Simulation summary

BaPd2SnBi in P21/m, (100) surface, ending in Pd over BaBi
functional: r2SCAN+rVV10
work function Φ: 3.74 eV

Fe2CaP2 in I4/mmm, No. 139, (001) slab, outermost layer P, subsurface 2 Fe
functional: r2SCAN
work function Φ: 5.42 eV

Nb6InSb in Pm-3, (111) surface
functional: r2SCAN
work function Φ: 3.81 eV

A15 Nb3Si in Pm-3n, No. 223, (100) slab, outermost layer a half layer of Nb, subsurface Nb2Si
functional: r2SCAN
work function Φ: 3.72 eV

AlMnTa in Imma, No. 74, (211) slab
functional: r2SCAN
work function Φ: 4.21 eV

CoMo in P2_1/m, No. 11, (010) slab
functional: PBEsol
work function Φ: 4.83 eV

Sn2Zn2AsP3 in C2, No. 5, (110) slab, outermost layer a half layer of Zn, subsurface P
functional: r2SCAN
work function Φ: 5.02 eV

La2NiRh2 in Cmce, (010) surface, ending in La over Rh
functional: r2SCAN
work function Φ: 2.61 eV

D019 Co3W in P6_3/mmc, No. 194, (10-10) slab, outermost layer 2 Co, subsurface WCo
functional: r2SCAN
work function Φ: 4.73 eV

Ru2TaEr in Fm-3m, No. 225, (331) slab
functional: r2SCAN
work function Φ: 3.55 eV

Al5Ni2Zr in I4/mmm, No. 139, (101) slab, outermost layer a half layer of Al, subsurface Al and Ni
functional: r2SCAN
work function Φ: 4.51 eV

NaAg3Ga2 in P6/mmm, (30-31) surface
functional: r2SCAN
work function Φ: 3.90 eV

Cu2Sc in I4/mmm, No. 139, (101) slab, outermost layer Sc, subsurface Cu
functional: r2SCAN
work function Φ: 3.18 eV

Ta4GaSi in P4/mcc, (201) surface
functional: r2SCAN
work function Φ: 3.99 eV

In3Au2PtY3 in P-62m, No. 189, (10-10) slab, t_film = 13.3 Å
functional: HSE06
work function Φ: 3.49 eV

BaTaO3 in Pm-3m, (100) surface
functional: PBEsol
work function Φ: 2.01 eV